r²SCAN+rVV10 gives K2Zn2Te2S (C2/m, no. 12) a volume of the conventional unit cell (Z = 2) of 405.4 Å³.